LaPdGeN [P4/nmm] / DFT (r2SCAN) / elastic shear modulus 50.6 GPa / Young's modulus E 134 GPa / Poisson coefficient 0.33 / mass per unit volume 7.85 g/cc / K 125 GPa / elastic anisotropy index Aᵁ 0.69
Ta2PtSe2S4 [C2/m] / r2SCAN+rVV10 / elastic shear modulus 24.5 GPa / Young's modulus E 62.3 GPa / Poisson coefficient 0.27 / mass per unit volume 7.52 g/cc / K 32.2 GPa / elastic anisotropy index Aᵁ 5.3
Mg7Al [I4/mmm] / DFT (r2SCAN) / elastic shear modulus 25.3 GPa / Young's modulus E 63.6 GPa / Poisson coefficient 0.25 / mass per unit volume 1.89 g/cc / K 43.3 GPa / elastic anisotropy index Aᵁ 0.28
DyCd2 [P6/mmm] / DFT (r2SCAN) / elastic shear modulus 34.8 GPa / Young's modulus E 88.1 GPa / Poisson coefficient 0.26 / mass per unit volume 8.93 g/cc / K 59.6 GPa / elastic anisotropy index Aᵁ 0.49
La2InGe [Amm2] / DFT (r2SCAN) / elastic shear modulus 34.9 GPa / Young's modulus E 87.2 GPa / Poisson coefficient 0.25 / mass per unit volume 6.44 g/cc / K 58.2 GPa / elastic anisotropy index Aᵁ 0.47
Li8MnO6 [R-3] / DFT (r2SCAN) / elastic shear modulus 76 GPa / Young's modulus E 185 GPa
SrMgAgAu [R3m] / DFT (r2SCAN) / elastic shear modulus 20.8 GPa / Young's modulus E 53.9 GPa / Poisson coefficient 0.30 / mass per unit volume 6.81 g/cc / K 41.8 GPa / elastic anisotropy index Aᵁ 0.30
Nd6IrO12 [R-3] / DFT (r2SCAN) / elastic shear modulus 60 GPa / Young's modulus E 158 GPa